With r2SCAN, we obtain for VGe$_2$ (I4/mmm) a cell volume (Z = 2) of 86.88 Å³. Calculations on AgBa3N (P63/mmc) with PBEsol yield a cell volume of 324.7 Å³ and a number of atoms in the cell of 10. With BLYP+D3, we obtain for Li$_2$ClBr (P$\bar{4}$m2) a cell volume of 87.34 Å³ and a number of formula units Z of 1. Calculations on ordered In$_{0.4}$Al$_{0.6}$P$_{0.4}$As$_{0.6}$ (Imm2) with r2SCAN yield a cell volume of 478.3 Å³, a number of atoms in the cell of 20 and a volume per atom of 23.91 Å³. With MACE-MPA-0 (machine-learned potential), we obtain for Cs$_2$NaAsBr$_6$ (Fm$\bar{3}$m) a cell volume of 1437 Å³ and a number of atoms in the cell of 40. Calculations on NdSbSe (Pnma) with r2SCAN+rVV10 yield a cell volume of 329.0 Å³, a number of atoms in the cell of 12 and a volume per atom of 27.42 Å³. Calculations on HgS (P63mc) with PBE yield a cell volume (Z = 4) of 216.7 Å³. Calculations on GdNpCl$_6$ (C2) with r2SCAN+rVV10 yield a cell volume of 505.8 Å³ and a number of formula units Z of 2. With PBEsol, we obtain for TaHg$_5$ (P4/mmm) a cell volume of 127.1 Å³, a number of formula units Z of 1 and a volume per atom of 21.18 Å³. With r2SCAN, we obtain for Mn$_{14}$FeSn (Amm2) (remark: doubtful) a cell volume (32 atoms) of 490.9 Å³. Calculations on C$_{16}$H$_{20}$Te$_2$ (P$\bar{1}$) with r2SCAN+D3(BJ) yield a cell volume (38 atoms) of 384.9 Å³. Calculations on Lu$_2$MoO$_6$ (I$\bar{4}$2m) with r2SCAN yield a cell volume (Z = 2) of 242.5 Å³. Calculations on FeNiSbBr (P3m1) with PBEsol yield a cell volume of 69.45 Å³ and a number of formula units Z of 1. Calculations on WZ InP with GFN1-xTB (tight binding) yield a cell volume of 106.8 Å³, a number of formula units Z of 2 and a volume per atom of 26.71 Å³. With r2SCAN, we obtain for Fe$_7$Si (Pm$\bar{3}$) a cell volume (8 atoms) of 94.40 Å³. Calculations on RbFe$_3$P$_3$O$_8$F$_6$ (C2/c) with r2SCAN+U yield a cell volume (84 atoms) of 1152 Å³.